DFT results

At the PET-MAD-S 1.6 (machine-learned potential) level, PbNbCSn [P3m1] shows a unit cell volume (Z = 1) of 84.33 Å³ and a volume per atom of 21.08 Å³.

According to DFT-r2SCAN, NbIrZn [P-6m2, no. 187] has a unit cell volume (3 atoms) of 45.58 Å³ and a volume per atom of 15.19 Å³.

According to DFT-r2SCAN, Al11O15N [P1, no. 1] has a unit cell volume (27 atoms) of 247.9 Å³ and a volume per atom of 9.180 Å³.

At the MACE-MPA-0+D3(BJ) (machine-learned potential) level, KNaSeO4 [P-3m1, no. 164] shows a unit cell volume of 215.4 Å³ and a number of atoms in the cell of 14.

At the PET-MAD-S 1.6 (machine-learned potential) level, LiAu2Sb2 [I4/mmm] shows a unit cell volume (10 atoms) of 252.0 Å³.

At the DFT-r2SCAN level, Ti30N31 [P3m1] shows a unit cell volume of 578.3 Å³, a number of formula units Z of 1 and a volume per atom of 9.480 Å³.

According to DFT-HSE06, tI16-B2CO has a unit cell volume of 101.4 Å³, a number of atoms in the cell of 16 and a volume per atom of 6.338 Å³.

According to DFT-PBE, Ge3Si3N8 [C2] has a unit cell volume (28 atoms) of 298.1 Å³ and a volume per atom of 10.65 Å³.

According to r2SCAN+rVV10, SnTe3 [C2/m] has a unit cell volume of 262.4 Å³, a number of formula units Z of 2 and a volume per atom of 32.80 Å³.

At the DFT-PBEsol level, Mn4Co8Sn3Si [R-3m, no. 166] shows a unit cell volume (hexagonal axes) of 591.5 Å³ and a number of atoms in the cell of 48.

According to GFN1-xTB (tight binding), NbMoWSe6 [Cm, no. 8] has a unit cell volume of 330.7 Å³, a number of formula units Z of 2 and a volume per atom of 18.37 Å³.

According to r2SCAN+U, TiICl2 [C2/m, no. 12] has a unit cell volume of 485.6 Å³ and a number of atoms in the cell of 16.

According to SevenNet-l3i5 (machine-learned potential), ZrGeO4 [R-3m, no. 166] has a unit cell volume (hexagonal axes) of 188.4 Å³ and a number of atoms in the cell of 18.

At the PET-OMat-S (machine-learned potential) level, BaAlGe [I41md] shows a unit cell volume (12 atoms) of 342.5 Å³.

At the rVV10 level, SrCdPF [P4/nmm, no. 129] shows a unit cell volume of 164.5 Å³ and a number of formula units Z of 2.

At the DFT (LDA) level, BaMg4Ga2Pb [P4/mmm] shows a unit cell volume (8 atoms) of 197.4 Å³.

According to TPSS, ZrTaC2 [P4/mmm, no. 123] has a unit cell volume of 48.04 Å³ and a number of atoms in the cell of 4.

According to MACE-MPA-0 (machine-learned potential), Zn3CdSn8 [Pm-3m, no. 221] has a unit cell volume (12 atoms) of 319.9 Å³ and a volume per atom of 26.66 Å³.

At the r2SCAN+U level, SrCeInCl6 [P-31c, no. 163] shows a unit cell volume (18 atoms) of 627.3 Å³ and a volume per atom of 34.85 Å³.

At the DFT-r2SCAN level, TaV8Mo [C2/m, no. 12] shows a unit cell volume of 279.7 Å³ and a number of atoms in the cell of 20.

According to DFT-HSE06, InScAl3N5 [R3m, no. 160] has a unit cell volume (hexagonal axes, 30 atoms) of 364.6 Å³ and a volume per atom of 12.15 Å³.

At the DFT-HSE06 level, scheelite-type BaMoO4 [I41/a, no. 88] shows a unit cell volume (Z = 4) of 404.0 Å³ and a volume per atom of 16.84 Å³.

At the rev-vdW-DF2 level, SnBi4Te7 [P-3m1] shows a unit cell volume of 411.3 Å³ and a number of formula units Z of 1.

At the DFT-r2SCAN level, Pd7Sn4Pb4 [Pm] shows a unit cell volume (15 atoms) of 319.1 Å³.

At the DFT-r2SCAN level, BaSr3Zn4Sn19 [R3m, no. 160] shows a unit cell volume (hexagonal axes, 81 atoms) of 2478 Å³ and a volume per atom of 30.59 Å³.

At the PET-OMAD-S (machine-learned potential) level, Sc4InAl2N7 [Cm] shows a unit cell volume (Z = 2) of 295.8 Å³.

At the DFT (LDA) level, SnSi2O6 [C2, no. 5] shows a unit cell volume of 241.7 Å³, a number of formula units Z of 2 and a volume per atom of 13.43 Å³.

According to DFT-r2SCAN, YTaO4 [I41md] has a unit cell volume of 317.1 Å³ and a number of formula units Z of 4.

According to DFT-HSE06, InScGe2O7 [C2] has a unit cell volume (Z = 2) of 279.7 Å³ and a volume per atom of 12.71 Å³.

According to PET-OMAD-S (machine-learned potential), SnGe2N4 [P21/m, no. 11] has a unit cell volume (14 atoms) of 192.3 Å³.

At the DFT-PBEsol level, PrFeSi2 [Cmcm, no. 63] shows a unit cell volume of 262.1 Å³ and a number of formula units Z of 4.

At the rev-vdW-DF2 level, Li7Ge2 [Cmmm, no. 65] shows a unit cell volume of 567.2 Å³ and a number of formula units Z of 4.